Task: estimate the DFT-r2SCAN result for orthorhombic NdIr$_{2}$B$_{2}$ (space group #70).
Answer: heat capacity per unit mass at 300 K 0.192 J/(g K) and electronic specific heat C$_{el}$ 1.5 J/(mol K)

Q: What does DFT-r2SCAN give for tetragonal Fe$_{5}$B$_{3}$ (space group #140)?
A: The isobaric heat capacity at 300 K is 160.8 J/(mol K), the heat capacity per unit mass at 300 K is 0.516 J/(g K) and the electronic specific heat C$_{el}$ is 2.4 J/(mol K).

Q: What does r²SCAN+rVV10 give for a-Si–Al–P–O (20.1 at.% Si, 11.1 at.% Al, 3.5 at.% P and 65.4 at.% O) (remark: a learned potential made the glass)?
A: The S$_{vib}$(300 K) is 1.70 k_B per atom and the E$_{ZPE}$ is 101 meV per atom.

Q: What does PBEsol+DMFT give for trigonal Mo$_{2}$C (molybdenum hemicarbide) (space group #164)?
A: The electronic specific-heat coefficient γ is 3.678 mJ/(mol K²).
Measurements on MoC0.5 (α-Mo2C, orthorhombic, Pbcn) find a Sommerfeld coefficient of 3.41 mJ/(mol K²) (carbon ordered, low-temperature heat capacity).

Task: estimate the PET-MAD, harmonic, on a structure that the potential relaxed and DFT didn't result for monoclinic BiAuSc$_{2}$O$_{6}$ (space group #8).
Answer: first phononic band gap edge ratio from a machine-learned interatomic potential (upper/lower, 1 when there is no gap) 1, ZPE (MLIP) 59.9 meV per atom and vibrational contribution to the entropy at T = 298 K (ML potential) 221 J/(mol K)

Q: What does PBEsol+DMFT give for rhombohedral MgNi$_{4}$Ga$_{3}$ (space group #166)?
A: The electronic specific-heat coefficient γ is 8.304 mJ/(mol K²).

Q: What does r²SCAN+rVV10 give for a-GeSiSe (atomic ratio Ge:Si:Se = 25:22:53) (remark: a learned potential made the glass)?
A: The S$_{vib}$(300 K) is 4.31 k_B per atom and the E$_{ZPE}$ is 34.9 meV per atom.

Q: What does r²SCAN+rVV10, quasi-harmonic to first order, at constant pressure, with the electrons' part, if any give for tetragonal Nb$_{3}$Te$_{2}$ (space group #139)?
A: The r2SCAN-calculated heat capacity Cp at 300 K is 121.5 J/(mol K).

Task: estimate the r²SCAN+rVV10 result for monoclinic Sr$_{5}$Ca$_{2}$Bi$_{5}$ (space group #12).
Answer: energy above hull (E$_{hull}$) 90 meV per atom, cohesive energy E$_{c}$ 3.26 eV atom⁻¹, N(E$_{F}$) 0.27 per eV per atom, bare linear specific-heat coefficient γ$_{b}$ 7.6 mJ/(mol K²), mass per unit volume 5.45 g/cm³ and ΔH$_{f}$ (incl. SOC) -1.017 eV atom⁻¹

Q: What does PBEsol+DMFT give for Ti3Pt (space group Pm-3n) (-2% biaxial strain in the (111) plane)?
A: The electronic specific-heat coefficient γ is 14.096 mJ/(mol K²).

Task: estimate the DFT-r2SCAN result for Cu5Al2Si (space group Pbam).
Answer: energy above hull (E$_{hull}$) 77 meV per atom, cohesive energy E$_{c}$ 4.03 eV atom⁻¹, N(E$_{F}$) 0.28 per eV per atom, bare linear specific-heat coefficient γ$_{b}$ 5.28 mJ/(mol K²) and mass per unit volume 6.74 g/cm³

Task: estimate the r²SCAN+rVV10 result for monoclinic HgIn$_{3}$F$_{3}$ (space group #11).
Answer: energy above hull (E$_{hull}$) 87 meV per atom, cohesive energy E$_{c}$ 3.16 eV atom⁻¹, N(E$_{F}$) 0.27 per eV per atom, bare linear specific-heat coefficient γ$_{b}$ 4.55 mJ/(mol K²), mass per unit volume 6.87 g/cm³ and ΔH$_{f}$ (incl. SOC) -1.544 eV atom⁻¹

Task: estimate the DFT-r2SCAN result for tetragonal CdPbAs$_{2}$ (space group #115).
Answer: lowest optical phonon frequency at Γ (imaginary shown as negative) 37.26 cm-1, mean coefficient of linear thermal expansion at T = 300 K 5.460 ppm/K, Grüneisen coefficient at a temperature of 300 K 0.603, heat capacity at 300 K under constant pressure 96.84 J/(mol K) and entropy (298.15 K) 174.28 J/(mol K)

Task: estimate the DFT-r2SCAN result for monoclinic ordered Ba$_{0.25}$Sr$_{0.75}$ZrO$_{3}$ (space group #6).
Answer: C$_{V}$ at 50 K 20.5 J/(mol K), C$_{V}$ at 100 K 50.5 J/(mol K), C$_{V}$ at 200 K 86.5 J/(mol K), C$_{V}$ at 298 K 103.0 J/(mol K), C$_{V}$ at 600 K 118.0 J/(mol K) and C$_{V}$ at 1000 K 122.0 J/(mol K)

Q: What does PBEsol+DMFT give for HfCoZn (space group Cmcm)?
A: The electronic specific-heat coefficient γ is 4.227 mJ/(mol K²).

Q: What does DFT-r2SCAN give for trigonal CsNO$_{2}$ (caesium nitrite) (space group #152)?
A: The S$_{vib}$(50 K) is 32.4 J/(mol K), the S$_{vib}$(100 K) is 70.0 J/(mol K), the S$_{vib}$(200 K) is 117.2 J/(mol K), the S$_{vib}$(298 K) is 146.8 J/(mol K), the S$_{vib}$(600 K) is 204.8 J/(mol K) and the S$_{vib}$(1000 K) is 251.6 J/(mol K).
When CsNO2 (cubic, Pm-3m) is measured, the standard entropy is 181.2 J/(mol K) (298 K).